{"formula": "Ag₂CaIn", "sg": "Fm-3m", "case": "(110) facet, film thickness 9.8 Å", "xc": "HSEsol", "DOS near E_F (about ±0.2 eV) [states/eV per atom]": 0.431}
{"formula": "AsLi₆Sb", "sg": "P-6m2", "xc": "r²SCAN", "effective mass of electrons [m0]": 0.29}
{"formula": "InIr₂Y₃", "sg": "P4/mmm", "xc": "r²SCAN", "electric field gradient V_zz at In [×10²¹ V/m²]": -10.3, "η_Q(In)": 0.00, "unsigned quadrupole coupling constant (QCC) of In [MHz]": 193, "highest In NQR frequency [MHz]": 32.1}
{"formula": "LuAuIn", "sg": "P-62m", "xc": "r²SCAN", "bare Drude plasma energy [eV]": 3.73, "smallest principal Drude plasma energy ħω_p [eV]": 1.99, "ħω of the lowest plasmon [eV]": 12.82, "plasmonic quality factor −ε_1/ε_2 at 633 nm": 0.18, "absorptance averaged over the solar spectrum in the opaque limit [%]": 41, "luminous transmittance T_lum for a 10 nm thin film [%]": 23}
{"formula": "FePt₉Ta₂", "sg": "P4/mmm", "xc": "r²SCAN", "calculated E_g (with SOC) [eV]": 0.00}
{"formula": "NiO₅Te₂", "sg": "Pnma", "xc": "r²SCAN+U", "bulk modulus [GPa]": 57}
{"formula": "SrLaAlO4", "sg": "I4mm", "case": "electrons", "xc": "r²SCAN + SOC", "thermopower at 900 K for a doping level of 1e+18 cm⁻³ [μV/K]": -593, "thermopower at 900 K for a doping level of 1e+19 cm⁻³ [μV/K]": -396, "thermopower at 900 K for a doping level of 1e+20 cm⁻³ [μV/K]": -207, "thermopower at 900 K for a doping level of 1e+21 cm⁻³ [μV/K]": -69}
{"formula": "IrLa₆S₂Se₃", "sg": "C2/m", "xc": "r²SCAN+rVV10", "bare Drude plasma energy [eV]": 2.36, "smallest principal Drude plasma energy ħω_p [eV]": 1.98, "ħω of the lowest plasmon [eV]": 11.73, "absorptance averaged over the solar spectrum in the opaque limit [%]": 56, "luminous transmittance T_lum for a 10 nm thin film [%]": 72, "spectral width of the hyperbolic regime [eV]": 0.00}